Calculated properties

Formula	Symmetry	Case	Method	Remark	Result	lab value
Pb2MoO5	C2/m	-	rev-vdW-DF2	-	density 6.98 g/cm³; energy above competing phases -2 meV/atom	density 7.1 g/cm³ (single crystal)
Bi3NiZr5	P63/mcm	-	r2SCAN	-	magnetic moment 0.0 μB per atom	-
CCdTi3	Pm-3m	-	PBEsol	-	lowest optical phonon at the zone centre (negative if imaginary) 161.2 cm⁻¹; electron-phonon coupling constant λ 0.281; electrons' mean free path at 300 K 4.465 nm	-
Au2Mn	I4/mmm	double counting: fixed, kelvin: 600	PBEsol+DMFT at 600 K with a fixed double counting	-	magnetic ions' share of the states at the poorer edge of the gap by DMFT, taken as 0 if there is no gap or a wide band sets it 0.0 %	-
AlRu3	Immm	-	PET-OMat-S (machine-learned potential)	without LO-TO splitting	highest zone-center phonon 390 cm⁻¹	-
half-Heusler lithium zinc phosphide	-	carriers: holes	PBEsol, with the gap widened to HSE06's	-	electronic permittivity with the gap widened to HSE06's 9.0; static permittivity with the gap widened to HSE06's 14.6	-
GaN4ScY2	R-3m	-	LDA	-	hole mass (harmonic mean over directions) 0.589 m_e	-
K2PdH4	I4/mmm	-	rev-vdW-DF2	-	formation energy -0.3 eV per atom	-
Au3Ga2Sn	P63/mmc	-	r2SCAN	-	volume 20 Å³ per atom	-
Ca3LiO5V	C2	-	r²SCAN+U	-	density 3.51 g/cm³; energy above competing phases 89 meV/atom	-
L12 Ag3Au	Pm-3m	on the lattice of Ag3In	r2SCAN	-	mean Fermi velocity 10.68 10⁵ m/s; Drude plasma energy (mean over directions) 8.117 eV; resistivity times mean free path, ρλ (mean over directions) 10.22 10⁻¹⁶ Ω m²	-
CoO2Rb	Pbca	-	r²SCAN+U	-	density 4.47 g/cm³	density 4.46 g/cm³ (orthorhombic, powder, directly measured, not X-ray density)
MgIn2HfO6	P-3m1	+2.25% uniaxial strain along [11-20], other dimensions held	r2SCAN	-	energy relative to the unstrained cell 4.142 meV/atom; uniaxial stress, positive in tension 4.541 GPa	-
Janus SSeSn	P3m1	atomically thin sheet, 4 monolayers	PET-OMat-S+D3(BJ) (machine-learned potential)	-	cleavage energy 0.4 J/m²	-
Mg2Hg2S3Se	R3m	(11-20) surface, 6.3 Å film	PBE	-	theoretical band gap 1.7 eV	-
BiI3	P-31m	-	HSE06	-	theoretical band gap 2.9 eV	BiI3 (R-3): band gap 1.7 eV (direct)
TaIBr2F6	C2	-	HSE06	-	theoretical least direct gap 3.11 eV	-
F8K2Np	I4/mmm	-	r2SCAN	the magnetic order is undecided	largest atomic moment 0.94 μB; magnetisation 0.05 T; lead of parallel spins over the best other order 0.0 meV per magnetic atom	-
fcc copper	-	-	PBEsol	-	density of states within about 0.4 eV of the Fermi level 0.320 states/eV per atom	-
NaCl-type cadmium telluride	-	-	PBE	-	density of states within about 0.2 eV of the Fermi level 0.439 states/eV per atom; mean Fermi velocity 5.438 10⁵ m/s; energy relative to the wurtzite structure 177.5 meV/atom	-
Ca2O6TaV	P21/m	-	r²SCAN+U	-	largest atomic moment 1.52 μB; magnetisation 0.00 T; lead of parallel spins over the best other order -5 meV per magnetic atom	-
cubic diamond (carbon)	-	+2% (001) biaxial strain	PET-OMAD-S+D3(BJ) (machine-learned potential)	-	energy relative to the unstrained cell 14.53 meV/atom; mean in-plane stress, positive in tension 20.80 GPa	-
AgF6Ni2Rb	P4/mmm	-	r²SCAN+U	-	theoretical least direct gap 3.76 eV	-
4H-zinc sulfide	-	-1.5% biaxial strain in the (0001) plane	PBEsol	-	theoretical widest gap near the Fermi level 2.134 eV; theoretical gap between filled and empty levels 2.134 eV	unstrained ZnS (4H, P63mc): band gap 3.85 eV